compound; space group; theory; result
orthorhombic GeSi2C2Sn; Imm2, #44; PBEsol; "volume of the conventional unit cell 176.6 Å³; number of formula units Z 2"
orthorhombic Ta2MgO5; Cmcm, #63; PBEsol; volume of the conventional unit cell (Z = 4) 450.3 Å³
monoclinic HfSi3O8; C2/m, #12; PBEsol; cell volume V (Z = 2) 216.3 Å³
tetragonal In2AlCo5; I4/mmm, #139; PBEsol; "conventional cell volume 206.0 Å³; number of formula units Z 2"
orthorhombic zinc tantalate (ZnTa2O6); Imm2, #44; PBEsol; "conventional cell volume 216.4 Å³; number of atoms in the cell 18"
hexagonal Rh6TmP4; P-6, #174; r²SCAN; cell volume (11 atoms) 156.5 Å³
rhombohedral Ge6Si3C; R3m, #160; PBEsol; "volume of the unit cell (hexagonal axes) 591.6 Å³; number of formula units Z 3"
HfZr2C2; C2/m; r²SCAN+SOC; unit cell volume (Z = 2) 154.2 Å³
tetragonal Al4IrSc5; P4/mmm, #123; r²SCAN; cell volume V (10 atoms) 186.1 Å³
cubic AlGaO3; Pm-3m, #221; PBEsol; unit cell volume (Z = 1) 48.09 Å³
monoclinic Al8P5As3; Pm, #6; HSE06; "conventional cell volume 342.2 Å³; number of formula units Z 1"
orthorhombic Bi2OSF2; Pmc2_1, #26; r²SCAN; "unit cell volume (Z = 2) 212.4 Å³; volume per atom 17.70 Å³"
monoclinic C3N2H4I; C2/m, #12; r²SCAN+D4; "volume of the unit cell 500.0 Å³; number of formula units Z 4"
trigonal BeMnSeTe; P3m1, #156; MACE-MPA-0 (machine-learned potential); unit cell volume (12 atoms) 289.1 Å³
cubic Sn2Au; Fm-3m, #225; PBEsol; volume of the conventional unit cell (12 atoms) 298.0 Å³
orthorhombic IrZrSi; Pnma, #62; HSE12s; unit cell volume (Z = 4) 189.6 Å³
LuIrPt2Si; P4mm; PBEsol; "unit-cell volume 85.00 Å³; number of atoms in the cell 5; volume per atom 17.00 Å³"
tetragonal Sn2Pb3SeTe4; I4/mmm, #139; MACE-MPA-0 (machine-learned potential); volume of the conventional unit cell (20 atoms) 666.8 Å³
trigonal ordered Sn0.75Si0.25; P3m1, #156; PBEsol; "cell volume V 122.4 Å³; number of atoms in the cell 4"
Rh2WO6; P42/mnm; r²SCANh; unit-cell volume (18 atoms) 192.4 Å³
InYNAs; P3m1; LDA; "conventional cell volume (4 atoms) 87.15 Å³; volume per atom 21.79 Å³"
orthorhombic SiSeS; I2_12_12_1, #24; r²SCAN; volume of the conventional unit cell (12 atoms) 292.9 Å³
beta-silver iodide; -; PBE; "volume of the unit cell 146.4 Å³; number of atoms in the cell 4"
orthorhombic Zr3BiCa23KO32; Amm2, #38; r²SCAN0; "volume of the unit cell 1747 Å³; number of formula units Z 2"
monoclinic HgAu2SiSTe2Se; Cm, #8; optPBE-vdW; "volume of the conventional unit cell 456.6 Å³; number of atoms in the cell 16"
trigonal W3Ti2TaC3; P3m1, #156; r²SCAN; unit cell volume (Z = 1) 114.6 Å³
YBiO3; R-3; HSE06; "unit cell volume (hexagonal axes) 463.8 Å³; number of atoms in the cell 30"
Ga2AlP2As; P3m1; PET-OMAD-S (machine-learned potential); cell volume (12 atoms) 252.5 Å³
InSbTe3; R3m; r²SCAN+rVV10; "unit cell volume (hexagonal axes) 481.8 Å³; number of formula units Z 3"
tetragonal ordered MnRu2Si0.5Ge0.5; P4/mmm, #123; HSE06; unit cell volume (8 atoms) 104.3 Å³
monoclinic Sn2Au2LaBa; C2/m, #12; BEEF-vdW; volume of the unit cell (Z = 2) 356.4 Å³
trigonal CePbKCl6; P-31c, #163; r²SCAN+U; "unit cell volume 620.5 Å³; number of formula units Z 2; volume per atom 34.47 Å³"